compound	symmetry	system	method	remark	E_vac − E_CBM [eV]
ilmenite-type MgGeO3(0001) slab	-	terminated by Mg over 3 O, from the bulk band edges	r²SCAN	-	1.06
rhombohedral ordered W0.5Mo0.5F3(0001) slab	R-3, rhombohedral	terminated by half a plane of Mo over 3 F, from the bulk band edges	HSE06	-	2.86
monoclinic Tb3Si2S8I(001) slab	C2/c, monoclinic	terminated by Si over S, from the bulk band edges	r²SCAN	4f levels left out	3.94
MgCd2Se2S	Cmc21	(110) surface, ending in CdSe over CdSe, from the bulk band edges	HSE06	-	4.20
stannite-type Cu2HgSiTe4(100) slab	-	9.1 Å slab	r²SCAN	-	4.84
2H-AgInO2	P63/mmc	(10-10) surface, ending in AgO2 over 2 In, from the bulk band edges	HSE06	-	4.86
Sr3Te2Se	P-3m1	(10-11) surface, ending in half a plane of Se over Sr, from the bulk band edges	r2SCAN+rVV10	-	2.84
Ba4Cr2US9	P321	(11-20) surface, ending in 2 Ba over 2 Ba and 2 S, from the bulk band edges	r2SCAN+rVV10	-	2.49
tetragonal YScN2 (yttrium scandium nitride)	P4/mmm, tetragonal	(110)-oriented surface, terminated by YScN2 over YScN2, from the bulk band edges	HSE06	-	2.73
rhombohedral MgIn2TiO6 (magnesium indium titanium oxide)	R3, rhombohedral	(11-20)-oriented surface, terminated by O over O and O, from the bulk band edges	r²SCAN	-	3.71
inverse trirutile Cr2WO6	P42/mnm	(110) surface, ending in O (out of 3 O) over 2 O (out of 3 O) and Cr4W2O6, from the bulk band edges	r2SCAN+U	-	5.28
triclinic C6H18MnN4Se3Sn(001) slab	P-1, triclinic	terminated by H over 2 H, from the bulk band edges	HSE06	-	1.93
CsFe2Se3	Cmcm	(110) surface, ending in Se over Cs, from the bulk band edges	r2SCAN+rVV10	-	3.26
orthorhombic Na3LiP2O7(110) slab	C222_1, orthorhombic	terminated by Na over O (out of LiO), Li (out of LiO), O and NaPO, from the bulk band edges	r²SCAN	-	0.09
orthorhombic Ho3GaO6 (holmium gallium oxide)	Cmc2_1, orthorhombic	(010)-oriented surface, terminated by 2 O over O, from the bulk band edges	HSE06	4f levels left out	2.47
monoclinic La2(HPO3)3·H2O(001) slab	C2/c, monoclinic	terminated by H over O, from the bulk band edges	r²SCAN	-	2.01